Simulation summary

Crystal	Symmetry	Functional	Result
Mn7Fe(PO4)12	P1	r2SCAN+U	unit cell volume 777.2 Å³; number of atoms in the cell 68
VGeO₄	Cmmm, #65	SevenNet-l3i5 (machine-learned potential)	unit cell volume (12 atoms) 120.6 Å³; volume per atom 10.05 Å³
BaBeCoO₄	P6₃, #173	r2SCAN+U	unit cell volume (Z = 2) 194.7 Å³
AuAlS₂	I4̄2d, #122	r²SCAN	unit cell volume 333.2 Å³; number of atoms in the cell 16
Mn₄Co₃GaC	P4/nmm, #129	r²SCAN	unit cell volume (Z = 2) 212.0 Å³
LiCuCdSiS₄	I4̄, #82	HSEsol	unit cell volume 309.9 Å³; number of atoms in the cell 16
Na₃Cu₂AuC₆	C2/m, #12	SOGGA11	unit cell volume (Z = 2) 502.4 Å³
Ag₂CuMg	Pmm2, #25	r²SCAN	unit cell volume 64.58 Å³; number of formula units Z 1
Co₃Al₈	C2/m, #12	PET-OMat-S (machine-learned potential)	unit cell volume (Z = 2) 296.0 Å³
Y₂CrSbO₇	Imma, #74	r²SCAN	unit cell volume 528.4 Å³; number of atoms in the cell 44
CuAlTe2	I-42d	BEEF-vdW	unit cell volume 459.1 Å³; number of atoms in the cell 16
Ti2Ga5	Cmcm	r²SCAN	unit cell volume 437.4 Å³; number of formula units Z 4; volume per atom 15.62 Å³
magnesium metastannate	C2/m, #12	GGA-PBEsol	unit cell volume (Z = 4) 246.4 Å³; volume per atom 12.32 Å³
La₆Mg₃N	R3̄m, #166	r²SCAN	unit cell volume (hexagonal axes, Z = 6) 1816 Å³
GaAl₄N₂As₃	I4̄m2, #119	HSE	unit cell volume (20 atoms) 336.6 Å³; volume per atom 16.83 Å³
Fe2CoBeSi2	I4/mmm	r²SCAN	unit cell volume (Z = 4) 231.8 Å³
hafnium ditelluride	P3̄m1, #164	r2SCAN+rVV10	unit cell volume 92.77 Å³; number of formula units Z 1
U3Co2Ge7	Cmmm	r²SCAN	unit cell volume (Z = 2) 435.8 Å³
Mg₃ZnO₄	R3̄m, #166	rigid-ion Morse (force field)	unit cell volume (hexagonal axes) 225.8 Å³; number of formula units Z 3
LiBr₃·2H₂O	P1, #1	r2SCAN+rVV10	unit cell volume (10 atoms) 159.2 Å³; volume per atom 15.92 Å³
hexagonal rhenium diboride	-	GGA-PBE	unit cell volume (Z = 2) 54.98 Å³; volume per atom 9.163 Å³
ZnTlAsSe	R3m, #160	r2SCAN-L	unit cell volume (hexagonal axes) 327.5 Å³; number of formula units Z 3
Mg₃In₂N	P3̄m1, #164	r²SCAN	unit cell volume (Z = 1) 112.9 Å³
BaSr₂La₃Te₆	P4/mmm, #123	r2SCAN+rVV10	unit cell volume 429.7 Å³; number of formula units Z 1